Simulation summary

We ran r2SCAN+rVV10 on an atomically thin sheet of Bi₂O₂ClBr (P4mm) (1L) and found that its surface ionization potential (IP) is 7.6 eV.

When a (011̄2) slab of CaPtF₆ (calcium hexafluoroplatinate) (R3̄) (F-terminated, with 2 F beneath, from the bulk band edges) is calculated with r2SCAN meta-GGA, the surface ionization potential (IP) is 8.5 eV.

We ran r2SCAN meta-GGA on the (010) surface of K3Gd(BO3)2 (Pnma) and found that its surface ionization potential (IP) is 3.2 eV.

We ran r2SCAN meta-GGA on the (102) surface of MgAl2GeAs4 (I-42m) and found that its surface ionization potential (IP) is 5.5 eV.